DFT results

Ba5AlRu2O11 [Pnma]
functional: r²SCAN
total magnetic moment per atom: 0.00 Bohr magnetons per atom

Ag16Sn7WTe8S16 [Fmm2]
functional: r2SCAN+rVV10
V/N: 26.5 Å³/atom

NpBeP [P63/mmc]
functional: r²SCAN
R(450 nm): 37 %
R(550 nm): 48 %
R(633 nm): 52 %
R(650 nm): 52 %

ordered GeTe<sub>0.5</sub>Se<sub>0.5</sub> [R3m], Se on the Te site, in the growth that favours it most
functional: r2SCAN+rVV10 with HSE06 band edges
formation energy E<sub>f</sub> of the defect with charge 0 for a Fermi level at the top of the valence band: 0.07 eV
formation energy E<sub>f</sub> of the defect with charge -2 for a Fermi level at the top of the valence band: 0.62 eV

Ba<sub>2</sub>GaHP<sub>4</sub>O<sub>14</sub> [P-1]
functional: r²SCAN
stiffness matrix element C<sub>44</sub>: 43.2 GPa
stiffness matrix element C<sub>55</sub>: 47.4 GPa
stiffness matrix element C<sub>66</sub>: 27.7 GPa
stiffness matrix element C<sub>14</sub>: -9.3 GPa
stiffness matrix element C<sub>15</sub>: -5.3 GPa
stiffness matrix element C<sub>16</sub>: 19.4 GPa

InAs<sub>0.5625</sub>Sb<sub>0.4375</sub>/aluminum antimonide heterojunction, coherently strained to (001)-oriented InP<sub>0.5</sub>Sb<sub>0.5</sub>
functional: HSE06+SOC
remark: a layer has next to no gap
ΔE<sub>c</sub> (second layer relative to the first layer): 1.231 eV
ΔE<sub>v</sub> (first layer relative to the second layer): 0.204 eV
calculated band gap E<sub>g</sub> of the first layer: 0.034 eV
calculated band gap E<sub>g</sub> of the second layer: 1.470 eV

intermetallic EuZnIn [Imm2], +1.6% biaxial strain in the (001) plane
functional: GGA-PBEsol
remark: doubtful
DOS within ~0.2 eV of E<sub>F</sub>: 1.720 states/eV per atom

amorphous Ga2O3, Zn on Ga's site
functional: HSE
remark: this method missed its lab check; a learned potential made the glass
1σ site-to-site variation in the vertical trap level above E<sub>V</sub>, charge state change 0 to -1: 0.05 eV